[HSE06 with spin–orbit coupling] KSnSb (space group P63mc): S (undoped, 600 K) = -137 uV/K, S (undoped, 900 K) = -136 uV/K
[r2SCAN] V2MnFe (space group No. 123): reflectivity at 450 nm = 49 %, reflectivity at 550 nm = 50 %, reflectivity at 633 nm = 47 %, reflectivity at 650 nm = 48 %
[r2SCAN] Sr6Pd2Zn (space group No. 162): average partial charge on strontium by Bader partitioning = 1.12 e, average partial charge on palladium by Bader partitioning = -2.12 e, average partial charge on zinc by Bader partitioning = -2.49 e
[BEEF-vdW] FeCu2Pt (space group No. 123): average DOS within approximately ±0.4 eV of the Fermi level = 0.794 states/eV per atom, spin polarization near EF = -68.35 %, largest single-site spin moment (m_max) = 3.019 μB
[r2SCAN] ordered Ga0.2Al0.8P (space group No. 44): elastic stiffness constant C44 = 67.7 GPa, elastic stiffness constant C55 = 67.7 GPa, elastic stiffness constant C66 = 36.2 GPa
[r2SCAN+U] Pb2CoNpO8 (space group No. 65): distance to the convex hull = 60 meV atom⁻¹, mass per unit volume = 8.58 g/cm^3
[r2SCAN] PdAlO2 (space group No. 166): n(Pd 4d) per atom summed over filled states = 8.9, palladium 4d band centre (filled states only, Fermi level at zero) = -2.59 eV, n(Al 3p) per atom summed over filled states = 0.7, aluminum 3p band centre (filled states only, Fermi level at zero) = -6.15 eV, n(O 2p) per atom summed over filled states = 5.1, oxygen 2p band centre (filled states only, Fermi level at zero) = -5.29 eV
[r2SCAN] CaMg2Au4Ga (space group No. 166): volume-normalized absorption cross section of a small nanosphere in water (400–700 nm) = 13 μm²/μm³, volume-normalized absorption cross section of a small nanosphere in water (700–1350 nm) = 3.7 μm²/μm³